r2SCAN predicts that monoclinic YRuGa₂ in P2₁/m has a nearest neighbours (Ga–Ga) of 2.53 Å, a nearest neighbours (Ru–Ga) of 2.60 Å and a nearest neighbours (Y–Ru) of 2.79 Å. HSE06 gives monoclinic Ba₂AgMoO₆ in C2/m a calculated band gap of 1.28 eV. r2SCAN+U predicts that orthorhombic CoSn₂O₅ in Cmcm has a mean phonon frequency (Co) of 208 cm-1, a mean phonon frequency (Sn) of 212 cm-1 and a mean phonon frequency (O) of 447 cm-1. r2SCAN predicts that monoclinic RuAsTe in P2₁/c (calculated at 300 K) has a lattice thermal conductivity (a) of 18 W/(m K), a lattice thermal conductivity (b) of 19 W/(m K) and a lattice thermal conductivity (c) of 20 W/(m K). PBEsol gives rhombohedral ScGa₂CrO₆ in R3 a magnetic moment of 0.30 μB per atom. r2SCAN gives orthorhombic Zr₆VZn₅ in Cmmm a states at the Fermi level per eV per atom of its element (Zr 4d) of 0.72, a states at the Fermi level per eV per atom of its element (V 3d) of 0.73 and a states at the Fermi level per eV per atom of its element (Zn 3d) of 0.010. r2SCAN predicts that monoclinic Ra₂AlCmO₅ in P2₁/m has an electrons per atom (filled shells, Al 3p) of 0.8, a band centre from the valence band top (filled shells, Al 3p) of -3.68 eV, an electrons per atom (filled shells, Cm 6d) of 1.4, a band centre from the valence band top (filled shells, Cm 6d) of -3.30 eV, an electrons per atom (filled shells, Cm 5f) of 7.2 and a band centre from the valence band top (filled shells, Cm 5f) of -0.90 eV. r2SCAN with HSE06 band edges predicts that N on the Ga site (N_Ga) in monoclinic ScGa₇N₈ in Cm (Wyckoff position 4b at (0.34, 0.25, 0.17)) (remark: further charges may be stable) has a unpaired electrons (charge +2) of 0.00, a unpaired electrons (charge +1) of 1, a unpaired electrons (charge 0) of 0.00 and a unpaired electrons (charge -1) of 1.